palladium copper silver hydride (Pd4Cu2AgH3) [I4mm], temperature: 300 by self-consistent phonons (a learned potential corrected by r²SCAN+rVV10, on DFT's structure as the potential relaxed it when warm) → lowest static frequency in the superlattice at 300 K by SCPH in a potential corrected to r2SCAN 25 cm⁻¹, static frequency of the softest mode that doubles the cell at 300 K by SCPH in a potential corrected to r2SCAN 25 cm⁻¹, static frequency of the lowest optical mode at Γ at 300 K by SCPH in a potential corrected to r2SCAN 46 cm⁻¹, anharmonicity σ, with zero-point motion, at 300 K by SCPH in a potential corrected to r2SCAN 0.50, volume at 300 K by SCPH in a potential corrected to r2SCAN 10.85 Å³ per atom, vibrational free energy at 300 K by SCPH in a potential corrected to r2SCAN 8.3 meV per atom
InTiS2 [P63/mmc], temperature: 300 by self-consistent phonons (a learned potential corrected by r²SCAN, on DFT's structure as the potential relaxed it when warm) → lowest static frequency in the superlattice at 300 K by SCPH in a potential corrected to r2SCAN -4 cm⁻¹, static frequency of the softest mode that doubles the cell at 300 K by SCPH in a potential corrected to r2SCAN 10 cm⁻¹, static frequency of the lowest optical mode at Γ at 300 K by SCPH in a potential corrected to r2SCAN 13 cm⁻¹, anharmonicity σ, with zero-point motion, at 300 K by SCPH in a potential corrected to r2SCAN 0.27, volume at 300 K by SCPH in a potential corrected to r2SCAN 21.74 Å³ per atom, vibrational free energy at 300 K by SCPH in a potential corrected to r2SCAN -20.6 meV per atom